Computed values

When monoclinic HgZn2SSe2 (Cm, #8) is calculated with PBEsol, the volume of the unit cell is 277.4 Å³, the number of atoms in the cell is 12 and the volume per atom is 23.12 Å³.
We ran rev-vdW-DF2 on CsCl-type TiFe and found that its conventional cell volume (Z = 1) is 25.22 Å³.
We ran MACE-MPA-0 (machine-learned potential) on monoclinic V2Sn3Te10 (C2/m, #12) and found that its cell volume is 890.2 Å³ and its number of atoms in the cell is 30.
We ran HISS+SOC on tetragonal Rb2Ca2SbBi (P4mm, #99) and found that its cell volume is 253.3 Å³ and its number of atoms in the cell is 6.
When SnS2 (Fd-3m) is calculated with PBE+D3(BJ), the unit cell volume (Z = 16) is 1110 Å³ and the volume per atom is 23.12 Å³.
When orthorhombic GeSe (Cmcm, #63) is calculated with r²SCAN+D4, the volume of the unit cell (Z = 4) is 184.0 Å³ and the volume per atom is 23.00 Å³.
We ran r²SCAN+rVV10 on W3S2Te2Se2 (Imm2) and found that its cell volume (Z = 4) is 794.4 Å³.
We ran MACE-MPA-0 (machine-learned potential) on orthorhombic HfZr3O8 (Pmm2, #25) and found that its unit cell volume is 261.2 Å³, its number of formula units Z is 1 and its volume per atom is 21.77 Å³.
We ran SCAN on hexagonal RbBeP (P-6m2, #187) and found that its volume of the conventional unit cell (Z = 1) is 66.93 Å³ and its volume per atom is 22.31 Å³.
When monoclinic BaCaTiSe4 (P21/m, #11) is calculated with r2SCAN, the cell volume V is 413.9 Å³ and the number of formula units Z is 2.
We ran LDA on In4N3F3 (C2) and found that its unit cell volume (Z = 2) is 275.4 Å³ and its volume per atom is 13.77 Å³.
We ran MACE-MPA-0 (machine-learned potential) on β-Mg3As2 and found that its unit cell volume (Z = 1) is 109.4 Å³.
When Bi6TeO12 (R-3) is calculated with r2SCAN, the cell volume (hexagonal axes) is 887.0 Å³ and the number of formula units Z is 3.
When tetragonal WAs (I41md, #109) is calculated with SCAN, the volume of the unit cell (Z = 4) is 126.8 Å³.
When Ca2Ni5B2 (R-3m) is calculated with PBE, the cell volume V (hexagonal axes) is 693.4 Å³, the number of formula units Z is 6 and the volume per atom is 12.84 Å³.
When monoclinic Nb8NiRu3 (C2/m, #12) is calculated with HSE06, the volume of the conventional unit cell (Z = 2) is 389.6 Å³.
We ran r2SCAN on tetragonal ZrTiIr (I4mm, #107) and found that its unit cell volume is 103.8 Å³ and its number of formula units Z is 2.
We ran SOGGA on tetragonal NaCa2AsO (P4/mmm, #123) and found that its volume of the unit cell is 95.27 Å³ and its number of atoms in the cell is 5.
We ran PBEsol on monoclinic Hf3Si3P8 (C2, #5) and found that its conventional cell volume (Z = 2) is 540.7 Å³.
We ran MACE-MPA-0 (machine-learned potential) on MgSc2Ir (Fm-3m) and found that its volume of the unit cell is 297.4 Å³ and its number of formula units Z is 4.
When BaAg2MnO6 (P-1) is calculated with r2SCAN, the cell volume V is 581.6 Å³ and the number of formula units Z is 4.
When TaPt (Cmcm) is calculated with PBEsol, the unit-cell volume is 130.5 Å³, the number of atoms in the cell is 8 and the volume per atom is 16.31 Å³.
When rhombohedral Pt2Ag3 (R-3m, #166) is calculated with r2SCAN, the unit-cell volume (hexagonal axes) is 242.7 Å³, the number of atoms in the cell is 15 and the volume per atom is 16.18 Å³.
We ran r2SCAN on monoclinic Zn2Si2Sb3P (C2, #5) and found that its unit cell volume is 400.6 Å³ and its number of formula units Z is 2.
We ran SCAN+rVV10 on hexagonal NbS (P-6m2, #187) and found that its unit cell volume (2 atoms) is 30.85 Å³.
When trigonal In2Te (P-3m1, #164) is calculated with r²SCAN+rVV10, the cell volume V (6 atoms) is 206.5 Å³ and the volume per atom is 34.41 Å³.
We ran r2SCAN on Ta5C4 (I4/mmm) and found that its volume of the conventional unit cell (18 atoms) is 217.3 Å³.
We ran BEEF-vdW on cubic NiCu3 (Pm-3m, #221) and found that its volume of the conventional unit cell is 47.88 Å³ and its number of atoms in the cell is 4.
We ran PBEsol on trigonal K3HCl2 (P-3m1, #164) and found that its conventional cell volume is 167.3 Å³, its number of atoms in the cell is 6 and its volume per atom is 27.89 Å³.
When cubic TaCu (Pm-3m, #221) is calculated with LAK, the cell volume is 31.07 Å³ and the number of formula units Z is 1.
We ran r²SCAN+rVV10 on monoclinic AgBi (P21/m, #11) and found that its volume of the conventional unit cell (4 atoms) is 96.00 Å³.
We ran r²SCAN+rVV10 on monoclinic Sn3Cl8 (P21/c, #14) and found that its unit cell volume (22 atoms) is 593.0 Å³.